According to r2SCAN, a (110) film of Fe5CoNi4 (about 8 Å thick ({310} on the underlying tetragonal axes), with Mn for the outermost Fe) has a mean density of states in a window of roughly ±0.2 eV centred on EF of 0.721 states/eV per atom, a spin polarization near EF of -56.74 % and a maximum local spin moment of 4.155 Bohr magnetons.